With DFT (r2SCAN), we obtain for a boron interstitial defect (B_i) in Zr4CN3 (R-3m) (remark: with one N atom pushed out of its site) an interstitial boron binding energy of -3.35 eV and a change in cell volume induced by one extra boron atom of 13.8 Å³.

With DFT (r2SCAN), we obtain for a boron interstitial defect (B_i) in Zr3Al3C (Fd-3m) an interstitial boron binding energy of 0.93 eV, a change in cell volume induced by one extra boron atom of 4.4 Å³ and a ΔM_tot of the cell on adding one B atom of 0.00 μ_B.